DFT results

Compound & Symmetry & Functional & Result \\
\hline
BaAuIn2Ge & I4mm & SevenNet-0 (machine-learned potential) & conventional cell volume 270.4 Å³; number of atoms in the cell 10 \\
Si₂GeO₆ & #8 & DFT-HSE06 & volume of the conventional unit cell 155.3 Å³; number of formula units Z 2; volume per atom 8.626 Å³ \\
Co2MgAl & I4/mmm & r2SCAN+rVV10 & cell volume 96.22 Å³; number of atoms in the cell 8 \\
Pt & #225 & EAM (force field) & volume of the unit cell 60.24 Å³; number of atoms in the cell 4 \\
Ni₃InC & #221 & WC & unit-cell volume 56.18 Å³; number of formula units Z 1 \\
B2 NiTi & - & DFT-PBE & unit cell volume (Z = 1) 27.25 Å³; volume per atom 13.62 Å³ \\
Ca₁₆InV₁₅O₄₈ & #2 & r2SCAN+U & unit cell volume (Z = 1) 871.2 Å³ \\
Ba₃Au₄In₄ & #217 & DFT-r2SCAN & volume of the conventional unit cell (22 atoms) 651.0 Å³ \\
LaLi₂Au₃ & #123 & PBEsol+U & volume of the unit cell (6 atoms) 109.4 Å³ \\
K2AuSb & Cmcm & DFT-r2SCAN & conventional cell volume (Z = 4) 543.0 Å³ \\
Ti₄Mn₃Pt & #47 & DFT-r2SCAN & volume of the conventional unit cell (Z = 1) 110.7 Å³ \\
Ba₂PbF₆ & #71 & DFT-PBEsol & volume of the unit cell 333.3 Å³; number of formula units Z 2; volume per atom 18.52 Å³ \\
TaLi5Zn4 & P4/mmm & DFT-r2SCAN & volume of the unit cell (10 atoms) 152.1 Å³; volume per atom 15.21 Å³ \\
CdSiBr₆ & #148 & DFT-PBEsol & unit cell volume (hexagonal axes) 633.3 Å³; number of formula units Z 3 \\
BaGe & P21/c & DFT-r2SCAN & unit cell volume (Z = 8) 526.6 Å³; volume per atom 32.91 Å³ \\
Sc2Ru3Ni & R-3m & DFT-r2SCAN & volume of the unit cell (hexagonal axes) 279.5 Å³; number of formula units Z 3; volume per atom 15.53 Å³ \\
OsIn2 & Fddd & DFT-r2SCAN & unit cell volume (Z = 8) 441.1 Å³; volume per atom 18.38 Å³ \\
YbMg & #221 & DFT-r2SCAN & cell volume V (Z = 1) 57.36 Å³ \\
Hf₂ZrS₆ & #8 & mBEEF & unit-cell volume (18 atoms) 415.9 Å³; volume per atom 23.10 Å³ \\
InAl3P4 & Amm2 & BEEF-vdW & unit cell volume 354.5 Å³; number of formula units Z 2 \\
CuF & #194 & DFT-PBEsol & unit-cell volume (Z = 2) 53.59 Å³ \\
alpha-BiI & - & r2SCAN+D4 & unit-cell volume 1322 Å³; number of formula units Z 16 \\
rock-salt HgO & Fm-3m & optB86b-vdW & cell volume 115.9 Å³; number of atoms in the cell 8 \\
Pm3Sm5N8 & R-3m & DFT-r2SCAN & volume of the unit cell (hexagonal axes) 782.9 Å³; number of atoms in the cell 48 \\